Q: What does optB88-vdW give for tetragonal SrCr₂C₂ in I4/mmm, tetragonal?
A: The cell volume V is 141.0 Å³ and the number of atoms in the cell is 10.

Task: estimate the DFT (r2SCAN) result for CuMgRhF6 in P42nm.
Answer: cell volume V (Z = 2) 212.9 Å³

Q: What does DFT (r2SCAN) give for BaCuZnIn in R3m?
A: The cell volume V (hexagonal axes) is 315.0 Å³, the number of formula units Z is 3 and the volume per atom is 26.25 Å³.

Q: What does DFT-PBE give for rhombohedral BaCeO₂F₂ in R3m, rhombohedral?
A: The cell volume V (hexagonal axes) is 304.7 Å³ and the number of atoms in the cell is 18.

Q: What does DFT-PBE give for GaAl3B2As5P in Cm?
A: The cell volume V is 469.5 Å³ and the number of formula units Z is 2.

Q: What does MACE-MPA-0 (machine-learned potential) give for rhombohedral CaUO₄ in R-3m, rhombohedral?
A: The cell volume V (hexagonal axes, Z = 3) is 235.6 Å³.

Q: What does MACE-MPA-0 (machine-learned potential) give for trigonal HfSiC₂ in P3m1, trigonal?
A: The cell volume V (Z = 3) is 160.2 Å³ and the volume per atom is 13.35 Å³.

Task: estimate the AM05 result for tetragonal Y₄AsS₃ in I4/mmm, tetragonal.
Answer: cell volume V 340.1 Å³, number of atoms in the cell 16 and volume per atom 21.26 Å³

Task: estimate the DFT-PBEsol result for orthorhombic VGeSi in F222, orthorhombic.
Answer: cell volume V (Z = 8) 320.4 Å³

Task: estimate the DFT (r2SCAN) result for zinc blende InN.
Answer: cell volume V 125.0 Å³ and number of atoms in the cell 8

Q: What does DFT (r2SCAN) give for zinc blende BP in F-43m, cubic?
A: The cell volume V is 93.08 Å³ and the number of atoms in the cell is 8.

Q: What does DFT-PBEsol give for Rh2SiAs in Pmc21?
A: The cell volume V is 115.8 Å³ and the number of formula units Z is 2.

Q: What does DFT (r2SCAN) give for cubic LuYPd₂ in Fm-3m, cubic?
A: The cell volume V is 330.7 Å³ and the number of atoms in the cell is 16.

Task: estimate the SevenNet-0 (machine-learned potential) result for tetragonal Ca₂TiSnO₆ in P4/mmm, tetragonal.
Answer: cell volume V 126.2 Å³, number of atoms in the cell 10 and volume per atom 12.62 Å³

Q: What does DFT-PBEsol give for orthorhombic TiWCoCu in Pmmm, orthorhombic?
A: The cell volume V is 51.81 Å³ and the number of formula units Z is 1.

Task: estimate the rVV10 result for monoclinic La₃H₃I₂ClBr₃ in Cm, monoclinic.
Answer: cell volume V 653.7 Å³ and number of formula units Z 2

Task: estimate the vdW-DF-cx result for cubic C in Fd-3m, cubic.
Answer: cell volume V (8 atoms) 45.28 Å³ and volume per atom 5.660 Å³

Task: estimate the DFT (r2SCAN) result for tetragonal ordered Sr₀.₅Ca₀.₅Er₃Ir₇Si₇ in P4mm, tetragonal.
Answer: cell volume V (36 atoms) 614.5 Å³ and volume per atom 17.07 Å³

Task: estimate the DFT (r2SCAN) result for tetragonal Li₂ScIn₂ in I4/mmm, tetragonal.
Answer: cell volume V (10 atoms) 197.9 Å³

Q: What does DFT (r2SCAN) give for rhombohedral Li₃IrPd in R-3m, rhombohedral?
A: The cell volume V (hexagonal axes, Z = 6) is 407.4 Å³ and the volume per atom is 13.58 Å³.

Task: estimate the PET-OMat-S (machine-learned potential) result for TiVO3 in R-3.
Answer: cell volume V (hexagonal axes, 30 atoms) 330.6 Å³ and volume per atom 11.02 Å³

Q: What does PET-OMat-S (machine-learned potential) give for orthorhombic BeCd₃Se₂Te₂ in Cmm2, orthorhombic?
A: The cell volume V is 468.1 Å³, the number of atoms in the cell is 16 and the volume per atom is 29.25 Å³.

Q: What does DFT (r2SCAN) give for tetragonal PtNiSi₂ in P4mm, tetragonal?
A: The cell volume V is 52.25 Å³ and the number of atoms in the cell is 4.

Q: What does DFT (r2SCAN) give for cubic LuBi₃O₆ in Ia-3, cubic?
A: The cell volume V (80 atoms) is 1300 Å³.